Computed values

P on Se's site in Na2Se3 in Pnma (site 4c at 0.38 0.25 0.2, in the growth that favours it most) was studied in r2SCAN with HSE06 band edges, where its formation energy (E_F = E_g/2) equals 1.57 eV.
A boron-site vacancy (V(B)) in Tl₃BSe₃ in P2₁/m (growth conditions most conducive to defect formation) was studied in r2SCAN+rVV10 with HSE06 band edges (remark: further charges may be stable), where its formation energy (E_F = E_g/2) equals 0.50 eV.
A tellurium-on-cadmium antisite (Te(Cd)) in ordered Mg₀.₂Cd₀.₈Te in R3m (3a position (0, 0, 0.4), optimal growth conditions for forming this defect) was studied in r2SCAN+rVV10 with HSE06 band edges (remark: further charges may be stable), where its formation energy (E_F = E_g/2) equals 1.59 eV.
Within r2SCAN with HSE06 band edges, Sb on Ge's site in Ru2Ge3 in Pbcn (site 8d at 0.07 0.22 0.96, in the growth that favours it most) is found to have a formation energy (E_F = E_g/2) of 0.73 eV.
Within r2SCAN with HSE06 band edges, nitrogen substituting for oxygen (N(O)) in Bi₂(SeO₃)₂(SeO₄) in C2/c (Wyckoff position 8f (0.21, 0.4, 0.02), chemical potentials set by the host's decomposition products) is found to have a formation energy (E_F = E_g/2) of 4.00 eV.
P on As's site in FeSi4As4 in P1 (site 1a at 0.76 0.66 0.57, in the growth that favours it most) was studied in r2SCAN with HSE06 band edges, where its formation energy (E_F = E_g/2) equals -0.10 eV.
Within r2SCAN+rVV10 with HSE06 band edges, fluorine substituting for oxygen (F(O)) in C₈H₁₂Br₂O₄ in P2₁/c (4e site (0.45, 0.14, 0.26), in equilibrium with the decomposition products of the host) is found to have a formation energy (E_F = E_g/2) of 1.64 eV.
V on Ga's site in Ga7AlSb8 in F-43m (site 24g at 0.0 0.25 0.25, in the growth that favours it most) was studied in r2SCAN+rVV10 with HSE06 band edges (remark: further charges may be stable), where its formation energy (E_F = E_g/2) equals 1.35 eV.
Within r2SCAN with HSE06 band edges, K on Ba's site in BaBi2B4O10 in P21/c (in the growth that favours it most) (remark: further charges may be stable) is found to have a formation energy (E_F = E_g/2) of -0.23 eV.
A lanthanum-on-gallium antisite (La(Ga)) in La₂CuGaSe₅ in Cmc2₁ (growth conditions most conducive to defect formation) was studied in r2SCAN+rVV10 with HSE06 band edges, where its formation energy (E_F = E_g/2) equals 1.21 eV.
Within r2SCAN with HSE06 band edges, an oxygen-site vacancy (V(O)) in bismuth oxysulfide in I4/mmm (growth conditions most conducive to defect formation) (remark: further charges may be stable; By its imaginary polar vibration the perfect crystal would distort at 0 K, and these numbers are for the undistorted form) is found to have a formation energy (E_F = E_g/2) of -0.34 eV.
Within r2SCAN with HSE06 band edges, a nitrogen-on-oxygen antisite (N(O)) in ZnGa₃ON₃ in P1 (Wyckoff position 1a at (0.16, 0.83, 0.45), chemical potentials set by the host's decomposition phases) (remark: further charges may be stable) is found to have a formation energy (E_F = E_g/2) of 1.20 eV.
Within r2SCAN with HSE06 band edges, the magnesium self-interstitial (Mgᵢ) in CsMgH₃ in R3̄m (μ_i fixed by the host's decomposition phases) (remark: further charges may be stable) is found to have a formation energy (E_F = E_g/2) of 1.06 eV.
Lithium substituting for magnesium (Li(Mg)) in magnesium germanium nitride in Cm (Wyckoff position 2a at (0.25, 0, 0.75), chemical potentials set by the host's decomposition phases) was studied in r2SCAN with HSE06 band edges (remark: further charges may be stable), where its formation energy (E_F = E_g/2) equals 1.45 eV.
Within r2SCAN+rVV10 with HSE06 band edges, Ni on Zr's site in 1T-ZrS2 in P-3m1 (in the growth that favours it most) (remark: further charges may be stable) is found to have a formation energy (E_F = E_g/2) of 1.89 eV.
A sulfur-on-cadmium antisite (S(Cd)) in MgCd₂S₃ in Imm2 (growth conditions most conducive to defect formation) was studied in r2SCAN with HSE06 band edges, where its formation energy (E_F = E_g/2) equals 2.14 eV.
Chlorine substituting for oxygen (Cl(O)) in ordered Mg₀.₅Zn₀.₅O in R3̄m (growth conditions most conducive to defect formation) was studied in r2SCAN with HSE06 band edges, where its formation energy (E_F = E_g/2) equals 1.88 eV.
S on Se's site in Sr2Si2Se5 in P21/c (site 4e at 0.09 0.08 0.94, in the growth that favours it most) was studied in r2SCAN+rVV10 with HSE06 band edges (remark: further charges may be stable), where its formation energy (E_F = E_g/2) equals 0.03 eV.
A carbon-site vacancy (V(C)) in Sc₄C₃ in I4̄3d (growth conditions most conducive to defect formation) was studied in r2SCAN with HSE06 band edges (remark: further charges may be stable), where its formation energy (E_F = E_g/2) equals 1.36 eV.
Within r2SCAN with HSE06 band edges, silicon substituting for aluminum (Si(Al)) in Zn₂AlO₂N in Cmc2₁ (μ_i fixed by the host's decomposition phases) is found to have a formation energy (E_F = E_g/2) of -0.45 eV.
Within r2SCAN with HSE06 band edges, zirconium substituting for lanthanum (Zr(La)) in La₃ONS₂ in C2/m (Wyckoff 4i, x = 0.39, y = 0, z = 0.05, growth conditions giving the defect its lowest formation energy) (remark: further charges may be stable) is found to have a formation energy (E_F = E_g/2) of 0.48 eV.
Within r2SCAN+rVV10 with HSE06 band edges, N on As's site in BaGe2As2 in P42mc (in the growth that favours it most) is found to have a formation energy (E_F = E_g/2) of 1.67 eV.
Within r2SCAN+rVV10 with HSE06 band edges, carbon substituting for antimony (C(Sb)) in ordered GaSb₀.₇₅As₀.₂₅ in P4̄3m (growth conditions most conducive to defect formation) is found to have a formation energy (E_F = E_g/2) of 1.90 eV.
Within r2SCAN with HSE06 band edges, thulium substituting for zinc (Tm(Zn)) in Zn₂GaO₂N in Cmc2₁ (μ_i fixed by the host's decomposition phases) (remark: further charges may be stable) is found to have a formation energy (E_F = E_g/2) of 0.62 eV.